Task: estimate the rev-vdW-DF2 result for SrSn3O4 (Cm).
Answer: volume of the unit cell (16 atoms) 285.5 Å³